Computed values

formula; theory; remark; conduction band discontinuity ΔEc (positive if higher in the top layer) [eV]
monolayer WTeS stacked on monolayer MoSTe; r²SCAN+rVV10 with HSE06 band edges; -; -1.03
monolayer WTeS stacked on monolayer PtTe2; r²SCAN+rVV10 with HSE06 band edges; -; -0.351
monolayer WTeS stacked on monolayer WTe2; r²SCAN+rVV10 with HSE06 band edges; -; -0.713
monolayer HfSe3 stacked on monolayer In2Se3-oct; r²SCAN+rVV10 with HSE06 band edges; unreliable, as it has next to no gap; 0.520
monolayer BiOI stacked on monolayer HfNCl; r²SCAN+rVV10 with HSE06 band edges; -; -0.660
BiClTe on MoS2; r²SCAN+rVV10 with HSE06 band edges; -; -0.293
GaGeTe on PtSeTe; r²SCAN+rVV10 with HSE06 band edges; -; -0.079